DFT results

With r²SCAN, we obtain for hexagonal BaSr3H6N2Se12 (P-6) a unit cell volume of 544.1 Å³ and a number of formula units Z of 1. Calculations on Zn6TeS2Se3 (C2) with PET-OMAD-S (machine-learned potential) yield a unit cell volume of 530.3 Å³ and a number of atoms in the cell of 24. With DFT-LDA, we obtain for orthorhombic Nb-Mo-Co compound NbMoCo (Ima2) a unit cell volume of 168.8 Å³ and a number of atoms in the cell of 12. Calculations on tetragonal MgAt2 (P42/nmc) with rVV10 yield a unit cell volume (6 atoms) of 259.6 Å³. With PET-OMAD-S (machine-learned potential), we obtain for La4ZrTi3Si4 (I-42m) a unit cell volume of 543.3 Å³ and a number of formula units Z of 2. Calculations on TbOCl (P4/nmm) with GGA-PBE yield a unit cell volume of 104.3 Å³ and a number of atoms in the cell of 6. Calculations on orthorhombic Ta-Mo-Co compound TaMoCo2 (Cmmm) with GGA-PBE yield a unit cell volume (8 atoms) of 108.5 Å³. Calculations on cubic potassium yttrium gold chloride (K2YAuCl6) (Fm-3m) with PW91 yield a unit cell volume (40 atoms) of 1226 Å³ and a volume per atom of 30.65 Å³.